Simulation summary

## AcTlSe2 (Fm-3m)
optB86b-vdW results
cell volume V: 439.2 Å³
number of atoms in the cell: 16